DFT results

Within DFT-PBEsol, trigonal Mn6O in P-31m is found to have a unit cell volume of 68.72 Å³, a number of atoms in the cell of 7 and a volume per atom of 9.817 Å³. Within r2SCAN+rVV10, montroydite (mercury monoxide) in Pnma is found to have a unit cell volume of 128.2 Å³ and a number of atoms in the cell of 8. Within r2SCAN+U, orthorhombic NaCoPaO4 in Imma is found to have a unit cell volume (28 atoms) of 395.6 Å³. Within HSEsol, marcasite osmium dinitride is found to have a unit cell volume (Z = 2) of 52.46 Å³ and a volume per atom of 8.744 Å³. Within r2SCAN+D3(BJ)-ATM, MgScAu2Si2 in P-6m2 is found to have a unit cell volume of 103.6 Å³ and a number of formula units Z of 1. tetragonal MgZnSe2 in I-42d was studied in hybrid DFT (HSE06), where its unit cell volume equals 395.4 Å³ and its number of formula units Z equals 4. Within DFT (r2SCAN), Sc8C3OS4 in R-3m is found to have a unit cell volume (hexagonal axes, Z = 3) of 716.2 Å³. trigonal Sr3NiTa2O9 in P-3m1 was studied in r2SCAN+U, where its unit cell volume (Z = 1) equals 191.7 Å³.